Simulation summary

zinc-blende ZnO, nickel on the zinc site (Ni_Zn), 1 out of 27; PBEsol+DMFT; largest lasting moment of a d shell in the paramagnet 1.897 μB; largest instantaneous moment of a d shell 1.927 μB
CaPd2Zn9 (P6/mmm, no. 191); r²SCAN; permittivity at 633 nm (ε1) -13; permittivity at 633 nm (ε2) 16
C19H15ClN2O (P-1, no. 2); r²SCAN+rVV10; energy above hull 226 meV/atom; cohesive energy 5.20 eV/atom; density 1.44 g/cm³
AlMnPtRh (F-43m, no. 216); r²SCAN; net magnetic moment 1.2 μB/atom